BaZnSbH (P4/nmm, No. 129) by DFT (r2SCAN) -> formation energy relative to the convex hull 129 meV/atom, cohesive energy of the solid 2.79 eV per atom, electronic DOS g(EF) 0.09 per eV per atom, Sommerfeld parameter γ from the bare DOS at EF 0.84 mJ/(mol K²), crystallographic density Dx 5.64 g/cm^3, formation enthalpy with spin-orbit coupling -0.691 eV per atom
SrPd3Bi2 (C2/m) by DFT (r2SCAN) -> formation energy relative to the convex hull 6 meV/atom, cohesive energy of the solid 3.66 eV per atom, electronic DOS g(EF) 0.45 per eV per atom, Sommerfeld parameter γ from the bare DOS at EF 6.30 mJ/(mol K²), crystallographic density Dx 10.01 g/cm^3, formation enthalpy with spin-orbit coupling -0.510 eV per atom
Zr2ZnP (P2_1/m, No. 11) by DFT (r2SCAN) -> formation energy relative to the convex hull 40 meV/atom, cohesive energy of the solid 5.03 eV per atom, electronic DOS g(EF) 0.44 per eV per atom, Sommerfeld parameter γ from the bare DOS at EF 4.16 mJ/(mol K²), crystallographic density Dx 6.58 g/cm^3
PdCrTe4 (P2/m, No. 10) by r2SCAN+rVV10 -> formation energy relative to the convex hull 14 meV/atom, cohesive energy of the solid 3.39 eV per atom, electronic DOS g(EF) 0.33 per eV per atom, Sommerfeld parameter γ from the bare DOS at EF 4.68 mJ/(mol K²), crystallographic density Dx 7.26 g/cm^3, formation enthalpy with spin-orbit coupling -0.351 eV per atom
La3Rh2Si3 (Cmcm) by DFT (r2SCAN) -> formation energy relative to the convex hull 93 meV/atom, cohesive energy of the solid 5.48 eV per atom, electronic DOS g(EF) 0.64 per eV per atom, Sommerfeld parameter γ from the bare DOS at EF 12.16 mJ/(mol K²), crystallographic density Dx 6.55 g/cm^3
Mg2NiGe (P6_3/mmc, No. 194) by DFT (r2SCAN) -> formation energy relative to the convex hull 96 meV/atom, cohesive energy of the solid 3.25 eV per atom, electronic DOS g(EF) 0.35 per eV per atom, Sommerfeld parameter γ from the bare DOS at EF 3.28 mJ/(mol K²), crystallographic density Dx 4.60 g/cm^3
ScNb2 (I4/mmm, No. 139) by DFT (r2SCAN) -> formation energy relative to the convex hull 113 meV/atom, cohesive energy of the solid 5.52 eV per atom, electronic DOS g(EF) 1.03 per eV per atom, Sommerfeld parameter γ from the bare DOS at EF 7.32 mJ/(mol K²), crystallographic density Dx 6.35 g/cm^3
WNiPt2 (Pmmm, No. 47) by DFT (r2SCAN) -> formation energy relative to the convex hull 57 meV/atom, cohesive energy of the solid 6.21 eV per atom, electronic DOS g(EF) 0.69 per eV per atom, Sommerfeld parameter γ from the bare DOS at EF 6.48 mJ/(mol K²), crystallographic density Dx 18.58 g/cm^3, formation enthalpy with spin-orbit coupling -0.204 eV per atom